DFT results

| formula | space group | case | functional | remark | result |
|---|---|---|---|---|---|
| Sr2OPo | P4/nmm | - | PBEsol | - | average volume per atom 27.3 A^3/atom |
| orthorhombic BeSeO3·H2O | P212121, orthorhombic | Cu at the Be position (Cu_Be) | r²SCAN with HSE06 band edges | - | number of unpaired electrons in the +1 charge state 2; number of unpaired electrons in the 0 charge state 1; number of unpaired electrons in the -1 charge state 0.00; number of unpaired electrons in the -2 charge state 1; number of unpaired electrons in the -3 charge state 0.00 |
| B11 TiAu | P4/nmm | at 600 K | r2SCAN | metallic, and in good metals electrons carry most of the heat; by r2SCAN, their part is 46 W/(m K) at 300 K; the lattice part leaves out scattering by electrons, so may be too high | lattice contribution to the thermal conductivity 4.9 W/(m K); lattice thermal conductivity without isotope scattering 4.9 W/(m K); polycrystalline lattice thermal conductivity (100 nm grain size) 3.4 W/(m K); lattice contribution to the thermal diffusivity 2.0 mm²/s; volumetric heat capacity at constant volume 2.42 MJ/(m³ K); Cv-weighted anharmonic phonon linewidth as % of frequency 1.8 |
| tetragonal Sc2CoIn8 | P4/mmm, tetragonal | - | r2SCAN | - | ΔEf -0.29 eV per atom |
| amorphous 35.1In2O3–64.9ZnO (mol%) | - | - | r²SCAN with HSE06's shift | a learned potential made the glass | optical constant n at 633 nm 2.170 |
| ThCr2Si2-type LaPd2As2 | - | - | LDA | - | average volume per atom 18.6 A^3/atom |
| orthorhombic LaYAu3 | Cmcm, orthorhombic | - | r2SCAN | - | Au 5d PDOS per atom integrated over occupied states 9.6; mean energy of the filled gold 5d states measured from the Fermi level -4.90 eV |
| triclinic C18H34CoN4O14 | P-1, triclinic | - | r²SCAN+rVV10 | - | stiffness matrix element C24 -0.8 GPa; stiffness matrix element C25 1.7 GPa; stiffness matrix element C26 -3.9 GPa; stiffness matrix element C34 -2.7 GPa; stiffness matrix element C35 5.5 GPa; stiffness matrix element C36 -3.5 GPa |
| tetragonal HfZrIn | P4/nmm, tetragonal | - | r2SCAN | - | ΔEf -0.20 eV per atom |
| Zr5Si3/GaN (000-1) | - | - | r2SCAN | - | γ_int 0.17 J/m² |
| tetragonal MgGeN2 | I-42d, tetragonal | Li at the Mg position (Li_Mg) | r²SCAN with HSE06 band edges | further charges may be stable | full width at half maximum of the emission band at room temperature for electron capture at charge 0 0.54 eV |
| orthorhombic Mn5Ga | Cmmm, orthorhombic | - | r²SCAN+DMFT at 600 K with a fixed double counting | - | smaller of the magnetic-ion shares of the valence and conduction band edge states in DMFT, taken as 0 when no gap exists or a wide band sets it 0.00 %; average long-lived magnetic moment of the Mn atoms from DMFT 3.15 Bohr magnetons |
| FrRbS | Pnma | - | rev-vdW-DF2 | - | total magnetic moment per atom 0.00 μ_B/atom |
| LaV2O6(IO3) | Pbcm | interstitial H | DD-RSH-CAM | - | trap level Et − Ev (+/0) 2.05 eV; trap depth Ec − Et (+/0) 3.26 eV |
| trigonal CsPbO6I | P312, trigonal | - | PBE0+SOC | - | lowest Γ-point phonon frequency excluding acoustic modes (imaginary reported as negative) 49.69 cm-1 |
| rhombohedral RbPd2Te3 | R-3m, rhombohedral | - | r²SCAN+rVV10 | - | stiffness matrix element C11 62.0 GPa; stiffness matrix element C12 24.0 GPa; stiffness matrix element C13 15.9 GPa; stiffness matrix element C33 25.4 GPa; stiffness matrix element C44 9.5 GPa; stiffness matrix element C14 -1.9 GPa |
| monoclinic C13H15NO4S | P21, monoclinic | - | r²SCAN+rVV10 | - | S quadrupolar coupling magnitude 34.3 MHz; highest-frequency S NQR line 18.2 MHz |
| orthorhombic Ti5Nb5P6 | Amm2, orthorhombic | - | r2SCAN | - | colour parameter L* 79; a* 2; yellowness (b*) 1; metric chroma C*ab 3 |
| wurtzite-derived BeSiN2 | - | - | r²SCAN shifted to the HSE06 gap | - | long-wavelength refractive index 2.02; ε∞ 4.09; real refractive index (589 nm) 2.05; optical birefringence (λ → ∞) 0.033; birefringence at a wavelength of 589 nm 0.036; Abbe value 59 |
| monoclinic LiZr(CO3)(PO4) | P21, monoclinic | - | r2SCAN | - | E_hull 57 meV/atom; cohesive energy (E_coh) 5.97 eV per atom; density ρ 2.54 g cm⁻³ |
| monoclinic C8H12Cl2O4 | P21/c, monoclinic | - | r²SCAN+rVV10 | - | electron DOS effective mass 14 m0; effective density of states in the conduction band at room temperature 1.2e+21 cm⁻³; gap to the next-higher conduction band 0.00 eV; effective hole mass 28 m0; density-of-states mass md* for holes 17 m0; effective density of states in the valence band at room temperature 1.7e+21 cm⁻³ |
| orthorhombic Sc3Cu4Si4 | Immm, orthorhombic | - | r2SCAN | - | intraband plasma frequency 3.51 eV; RMS Fermi velocity 4.35 ×10⁵ m/s; product of resistivity and mean free path 18.7 ×10⁻¹⁶ Ω m²; lowest plasma frequency ωp 2.01 eV; plasma frequency along the direction where it is highest 4.38 eV; ρλ along the most favorable axis 11.7 ×10⁻¹⁶ Ω m² |
| B-Ta2O5 | C2/c, monoclinic | As at the Ta position (As_Ta) | DD-RSH-CAM | - | trap level Et − Ev (2+/+) 1.08 eV; trap depth Ec − Et (2+/+) 4.62 eV; trap level Et − Ev (+/0) 1.89 eV; trap depth Ec − Et (+/0) 3.82 eV; trap level Et − Ev (0/2-) 3.65 eV; trap depth Ec − Et (0/2-) 2.05 eV |
| monoclinic Ho5Cr2O12 | C2, monoclinic | - | r²SCAN+U | 4f levels left out | calculated band gap Eg 0.54 eV |